Simulation summary

At the r²SCAN level, Sc5Cu (#12) shows a ρλ along the worst axis of 27.3 ×10⁻¹⁶ Ω m² and a spin polarization of the current of -9 %.
According to r²SCAN, CrPdAs (P-62m) has a ρλ along the worst axis of 53.5 ×10⁻¹⁶ Ω m² and a spin polarization of the current of 4 %.
At the r²SCAN level, Y8Sn5P (I-4) shows a ρλ along the worst axis of 63.5 ×10⁻¹⁶ Ω m² and a spin polarization of the current of 71 %.
According to r²SCAN, VPd6Cu2 (#12) has a ρλ along the worst axis of 28.4 ×10⁻¹⁶ Ω m².